{"compound": "tetragonal yttrium iridium aluminum germanide (Y2IrAl4Ge2)", "space_group": "No. 139", "method": "DFT (r2SCAN)", "states at the Fermi level [per eV per atom]": 0.21}
{"compound": "trigonal In2Zr8C3N3", "space_group": "No. 164", "method": "DFT (r2SCAN)", "states at the Fermi level [per eV per atom]": 0.25}
{"compound": "monoclinic La-Ni compound La5Ni2", "space_group": "No. 15", "method": "DFT (r2SCAN)", "states at the Fermi level [per eV per atom]": 1.05}
{"compound": "triclinic ytterbium sulfide (YbS2)", "space_group": "No. 2", "method": "DFT (r2SCAN)", "states at the Fermi level [per eV per atom]": 1.29}
{"compound": "tetragonal Ba-Mg-Sn compound BaMgSn3", "space_group": "No. 119", "method": "DFT (r2SCAN)", "states at the Fermi level [per eV per atom]": 0.25}
{"compound": "cubic lanthanum nickel phosphide (LaNi4P12)", "space_group": "No. 204", "method": "DFT (r2SCAN)", "states at the Fermi level [per eV per atom]": 0.57}
{"compound": "RhPt3B", "space_group": "Immm", "method": "DFT (r2SCAN)", "states at the Fermi level [per eV per atom]": 0.90}